{"formula": "SiGeON2", "sg": "Cmc2_1, no. 36", "case": "random-alloy phase", "xc": "r2SCAN meta-GGA", "average Si–O bond length [Å]": 1.63, "average Si–N bond length [Å]": 1.73, "average Ge–O bond length [Å]": 1.75, "average Ge–N bond length [Å]": 1.82}
{"formula": "NaFeAlH6", "sg": "P312", "xc": "HSE06 hybrid DFT", "calculated bandgap [eV]": 3.53}
{"formula": "BaCu4P10", "sg": "R3m, no. 160", "xc": "r2SCAN meta-GGA", "calculated direct band gap [eV]": 0.20}
{"formula": "C32H26CuN8O10", "sg": "P-1, no. 2", "xc": "r2SCAN+rVV10", "site-projected magnetic moment of Cu [μB]": 0.67}
{"formula": "Sc2CSe", "sg": "R-3m, no. 166", "xc": "r2SCAN meta-GGA", "wavelength of the dip in R(λ) [nm]": 400, "reflectivity at the bottom of the spectral dip [%]": 31}
{"formula": "Mg on top of ZnS(110)", "xc": "r2SCAN with HSE06 band edges", "remark": "this method failed a lab check: a barrier's change between two contacts on one III–V crystal; this method failed a lab check: a barrier's change between two nitrides or other such compounds on Si or Ge", "electron Schottky barrier [eV]": 1.18, "hole Schottky barrier [eV]": 2.18, "expt.": "Mg on ZnS: Schottky barrier for electrons = 0.82 eV (300 K, n-type, highest reported value)"}
{"formula": "K2Er2NpSe6", "sg": "C2/m, no. 12", "xc": "r2SCAN+rVV10", "maximum sphere-projected spin moment ms without 4f moments [μB]": 3.05}
{"formula": "IrAlSi6", "sg": "R-3m", "case": "(01-15) surface", "xc": "r2SCAN meta-GGA", "surface energy [J m-2]": 1.28}
{"formula": "Sc2AgGa3", "sg": "P3m1", "xc": "DFT (PBEsol)", "density of states within about 0.2 eV of the Fermi energy [states/eV per atom]": 0.320, "polycrystalline shear modulus in the Voigt-Reuss-Hill approximation [GPa]": 55.05, "isotropic Young's modulus in the Voigt–Reuss–Hill (VRH) scheme [GPa]": 137.4, "elastic tensor component C11 [GPa]": 174.0, "elastic tensor component C12 [GPa]": 81.06, "elastic tensor component C13 [GPa]": 47.79}
{"formula": "Cs2KRhI6", "sg": "Fm-3m, no. 225", "xc": "r2SCAN meta-GGA", "electronic band gap at the r2SCAN level without SOC [eV]": 1.31}
{"formula": "Ag6(AsF6)F6", "sg": "R-3, no. 148", "xc": "r2SCAN meta-GGA", "density of states at the Fermi level [per eV per atom]": 0.36}
{"formula": "In0.875Al0.125P0.125Sb0.875–InAs0.25P0.0625Sb0.6875 heterointerface on InAs0.3125Sb0.6875(001)", "xc": "HSE06 + SOC", "remark": "a layer has next to no gap", "conduction-band edge of the second layer above that of the first layer [eV]": -0.344, "valence-band edge of the first layer above that of the second layer [eV]": 0.050, "calculated bandgap of the first layer [eV]": 0.299, "calculated bandgap of the second layer [eV]": 0.005}